r2SCAN run on tetragonal K1 Pt2 Zn2 in I4/mmm finished: net magnetization = 0.0 Bohr magnetons per atom
SCAN+rVV10 run on Fe5Ni in P4/mmm, -1.5% uniaxial strain along [001] (remark: not the ground state) finished: net magnetization = 2.4 Bohr magnetons per atom
r2SCAN run on SrCo4Ga8 in I4/mmm finished: atomic volume = 15 Å³/atom
r2SCAN run on tetragonal Ca2 Cu2 In1 Pd5 in P4/mbm, dilute-limit Al incorporation (remark: it replaces Cu; with a chemical potential of -0.03 eV for the replaced atom) finished: solution energy relative to the elemental solute = -1.14 eV
r2SCAN run on Fe3Al in I4/mmm finished: product of resistivity and electron mean free path along the least favourable axis = 9.98 ×10⁻¹⁶ Ω m², spin polarization P of the electric current = 72 %
r2SCAN run on HfCu2Au in Pmmn finished: size of the Cu NMR quadrupolar coupling C_Q = 8.53 MHz, maximum copper nuclear quadrupole resonance (NQR) frequency = 4.39 MHz
r2SCAN+U run on O'3-NaNiO2 in C2/m finished: mean Ni spin moment together with the spin it induces in its surroundings = 1 μB
BEEF-vdW run on Fe6GaCd in P4/mmm, on the lattice of Fe6GaIn finished: DOS within ~0.2 eV of E_F = 0.647 states/eV per atom, spin polarization around the Fermi energy = -66.50 %, maximum local spin moment = 2.601 μB
r2SCAN run on orthorhombic B6 Gd1 Ni12 in Cmc21 finished: atomic volume = 10 Å³/atom
r2SCAN run on Li3MnPu2Se6 in C2/m finished: electronic density of states N(E_F) with SO coupling = 0.53 per eV per atom
r2SCAN run on (110)-oriented orthorhombic La1 Rh1 surface in Cmcm, outermost layer La, subsurface Rh finished: WF = 2.4 eV
r2SCAN run on orthorhombic Ba1 Ca2 Pd1 in Cmcm finished: bulk modulus B = 20 GPa
HSE06 run on tetragonal Ag1 Ca2 F8 La1 in I4/mmm finished: computed band-gap energy = 5.5 eV
r2SCAN+rVV10 run on amorphous Si61Sr39 oxynitride with 14% N (remark: a learned potential made the glass) finished: material density = 3.482 g cm⁻³, Young's modulus = 81.106 GPa, average cation CN = 5.160, mean bond distance = 2.154 angstrom, ΔE_form = -2.882 eV/atom
r2SCAN+U and HSE06 run on Mn3Cr2Si3O12 in Ia-3d finished: static dielectric constant κ = 13
HSE06 run on Al in place of Si at the interface of Mo(110) on 4H-SiC(0001), 1.22×10¹⁴ per cm² (remark: a lone dopant may differ; an idealized interface; the same calculation in r2SCAN failed its lab check on Si and Ge) finished: change in electron barrier height upon doping = 0.49 eV
r2SCAN run on tetragonal Ir6 Mn1 W1 in P4/mmm finished: stiffness coefficient c11 = 642 GPa, stiffness coefficient c12 = 114 GPa, stiffness coefficient c13 = 227 GPa, stiffness coefficient c33 = 549 GPa, stiffness coefficient c44 = 262 GPa, stiffness coefficient c66 = 145 GPa
HSE06 run on K3Pu2VS6 in C2/m finished: computed lowest direct bandgap = 1.01 eV
MACE-MPA-0 (machine-learned potential) run on cubic As1 Ba4 K4 P3 in P-43m finished: atomic volume = 37 Å³/atom
r2SCAN+U run on triclinic O8 W3 in P-1 (remark: the magnetic order is undecided) finished: net magnetization = 0.0 Bohr magnetons per atom
r2SCAN run on Pd4Pt4Sb in I4/mmm (remark: metallic, and in good metals electrons carry most of the heat) finished: Pugh ratio (K/G) = 4.25, longitudinal acoustic velocity = 4.21 km s⁻¹, S-wave velocity V_S = 1.78 km s⁻¹, Debye velocity = 2.01 km s⁻¹, Debye characteristic temperature = 240 K, minimum lattice thermal conductivity = 0.70 W/mK
r2SCAN+rVV10 run on rhombohedral manganese diselenide in R-3m finished: net magnetization = 1.0 Bohr magnetons per atom; vs experiment: MnSe2 (P-3m1): saturation moment per atom 1.3 μB (monolayer, film, approximate, MBE-grown on GaSe-seeded GaAs)
r2SCAN+U run on monoclinic K2 O7 Pu2 in P21/m finished: first-neighbor distance r(Pu–O) = 1.80 angstrom, first-neighbor distance r(K–O) = 2.65 angstrom
r2SCAN run on monoclinic Ga1 In1 Na2 O4 in P2/m finished: principal component of the electric field gradient at the indium site = 5.86 ×10²¹ V/m², η of the EFG at In = 0.63, size of the In NMR quadrupolar coupling C_Q = 109 MHz, maximum indium nuclear quadrupole resonance (NQR) frequency = 17.6 MHz, principal component of the electric field gradient at the gallium site = 2.80 ×10²¹ V/m², η of the EFG at Ga = 0.56